Computed values

Sc5Ge2 (C2/c), (11-3) surface; DFT-r2SCAN; work function 3.47 eV
Co2Sc5Te (#140); DFT-r2SCAN; Curie temperature 105 K; mean field temperature 144 K; Curie Weiss temperature 144 K; magnon bandwidth 269 meV
Sc5TiRu6 (Immm); DFT-r2SCAN; plasma frequency 6.20 eV; rms Fermi velocity 5.97 ×10⁵ m/s; resistivity times mean free path 8.39 ×10⁻¹⁶ Ω m²; lowest plasma frequency 5.88 eV; highest plasma frequency 6.75 eV; resistivity times mean free path along best axis 7.27 ×10⁻¹⁶ Ω m²
Ru3ZnZr8 (#123); DFT-r2SCAN; bulk modulus 132 GPa
MgAl2H8 (magnesium aluminum hydride) (#164), holes; HSE06 + spin-orbit coupling; Seebeck coefficient at 900 K (doping 1e+18 per cm³) 825 μV/K; Seebeck coefficient at 900 K (doping 1e+19 per cm³) 626 μV/K; Seebeck coefficient at 900 K (doping 1e+20 per cm³) 428 μV/K; Seebeck coefficient at 900 K (doping 1e+21 per cm³) 233 μV/K
P2Ru2Sr (#139); DFT-r2SCAN; bulk modulus 96 GPa
F4HLi5 (#166), S at the F position (site 1 of 2), 1/16 substitution; DFT-r2SCAN; lattice constant a 2.886 Å; lattice constant c 35.63 Å; mean distance from the doped site to its 6 nearest neighbours 2.245 Å; change in volume per atom 7.367 %
Ti2C (dititanium carbide) (#227); DFT-r2SCAN (remark: without LO-TO splitting); highest zone-center phonon frequency 721 cm⁻¹
Be2Co (#189); DFT-r2SCAN; volume 8.3 Å³ per atom
Co5La2Si4 (#69); DFT-r2SCAN; bulk modulus 126 GPa
AgAuBr3Cl2Cs3 (#107); rMS-RPBEl (remark: doubtful: the cell and its end members may not have kept one structure); energy of mixing from Cs3Ag2Cl2Br3 and Cs3Au2Cl2Br3 in the I4/mmm structure 1.560 meV/atom
AsHfP2Ta2 (#38), lattice fixed to that of Ta2NbAsP2; DFT-r2SCAN; density of states within about 0.2 eV of the Fermi level 0.577 states/eV per atom; Drude plasma energy (mean over directions) 3.231 eV; resistivity times mean free path, ρλ (mean over directions) 17.38 10⁻¹⁶ Ω m²